1. monoclinic ordered HfZrCo2Zn0.5Cd0.5 (C2): r²SCAN calculated Eg 0.00 eV
2. tetragonal CaLaP (I4/mmm): r²SCAN+rVV10 calculated Eg 0.00 eV
3. hexagonal ScSeF (P63/mmc), same cell size and shape as YSeF: TASK calculated Eg 1.94 eV
4. orthorhombic MgAg14In (Amm2): r²SCAN calculated Eg 0.00 eV
5. tetragonal Ba4SnS5 (I4): DD-r²SCANH with spin-orbit coupling calculated Eg 3.04 eV
6. monoclinic Cs2CaCd2Te4 (C2/m): B1WC calculated Eg 2.35 eV
7. CoHgF2 (R-3m), spins tetrahedral: GGA-PBEsol calculated Eg 0.00 eV
8. rhombohedral BaNiCl6 (R-3m): GGA-PBEsol calculated Eg 0.00 eV
9. monoclinic Sn5Se5S (C2/m): HSE calculated Eg 0.00 eV
10. monoclinic Ba2CuTi2F14 (C2/c): HSE calculated Eg 5.08 eV
11. gamma-TiCu (P4/nmm), +1.5% shear strain between [100] and [001]: HSE calculated Eg 0.00 eV
12. rhombohedral Y2ScAlO6 (R-3), same cell size and shape as La2ScAlO6: HSE calculated Eg 6.00 eV
13. hexagonal Nb6CoAs2 (P-62m): r²SCAN calculated Eg 0.00 eV
14. CuIn3P2S2 (P-4m2): HSE calculated Eg 1.02 eV
15. orthorhombic Au5Tl (Cmmm): PBEsol+SOC calculated Eg 0.00 eV
16. orthorhombic Cu3ScS4 (Cmmm): HSE calculated Eg 0.00 eV
17. triclinic MnIn2F6 (P-1): HSE calculated Eg 3.56 eV
18. rhombohedral Ni2ZrSnO6 (R3): HSE calculated Eg 4.65 eV
19. calcite-type GaBO3 (R-3c), on the r2SCAN structure: DD-r²SCANH with spin-orbit coupling calculated Eg 7.92 eV
20. trigonal Pb3SnO8 (P3221): HSE calculated Eg 1.77 eV
21. KTaO3 (Fd-3m): DD-RSH-CAM with spin-orbit coupling calculated Eg 6.19 eV; vs observed: band gap = 4.6 eV (powder)
22. tetragonal NaBiPd2F8 (I422): HSE calculated Eg 3.21 eV
23. monoclinic Cs4AuHCl2 (P2/m): DD-RSH-CAM calculated Eg 4.92 eV
24. monoclinic Tl2Fe2Cl7 (Cm): HSE calculated Eg 2.32 eV